DFT results

* YLuO2H2 [P-4m2, No. 115]: MACE-MPA-0 (machine-learned potential) unit cell volume (Z = 2) 140.3 Å³
* TaWMoN3 [R3, No. 146]: DFT-PBEsol conventional cell volume (hexagonal axes, Z = 6) 363.5 Å³